First-principles data

potassium tetrachlorozincate (K2ZnCl4) in C2/m | SevenNet-0+D3(BJ) (machine-learned potential) | cell volume V 347.7 Å³ | number of atoms in the cell 14
NbLi2OF5 in P31 | SevenNet-l3i5+D3(BJ) (machine-learned potential) | cell volume V 298.4 Å³ | number of atoms in the cell 27 | volume per atom 11.05 Å³
Sr5GeAs2 in Cmcm | DFT-r2SCAN | cell volume V 1048 Å³ | number of formula units Z 4
hafnium niobium boride HfNb3B4 in Pmm2 | DFT-r2SCAN | cell volume V 94.08 Å³ | number of atoms in the cell 8
CsLaIrSi4 in Cmcm | DFT-r2SCAN | cell volume V 651.0 Å³ | number of formula units Z 4 | volume per atom 23.25 Å³
tantalum iron boride TaFeB in P-62m | MACE-MPA-0 (machine-learned potential) | cell volume V (Z = 3) 98.73 Å³ | volume per atom 10.97 Å³
RuOsP4 in P2/m | DFT-r2SCAN | cell volume V 88.14 Å³ | number of atoms in the cell 6
Sb2Te2Se in P21/m | DFT-PBEsol | cell volume V (10 atoms) 299.2 Å³
SnZn2SiO6 in R3 | DFT-PBEsol | cell volume V (hexagonal axes) 294.9 Å³ | number of formula units Z 3
LiRhGeO4 in P4122 | DFT-HSE06 | cell volume V 287.3 Å³ | number of atoms in the cell 28 | volume per atom 10.26 Å³
cadmium zinc sulfide CdZn5S6 in P3m1 | revPBE | cell volume V 260.6 Å³ | number of atoms in the cell 12
tin silicide SnSi3 in P1 | DFT-r2SCAN | cell volume V (12 atoms) 255.8 Å³ | volume per atom 21.32 Å³